Calculated properties

We ran PBEsol on HSE06 bands on n-type carriers in wurtzite-derived Mg2PN3 and found that its transport effective mass at 300 K is 0.41 m_e, its total density-of-states effective mass at 300 K is 0.40 m_e, its effective density of states (300 K) is 0.64 ×10¹⁹ per cm³, its calculated Seebeck coefficient S at 300 K and 1 × 10¹⁸ cm⁻³ is -340 μV/K, its optical dielectric constant is 3.80 and its total dielectric constant (electronic + ionic) is 9.3.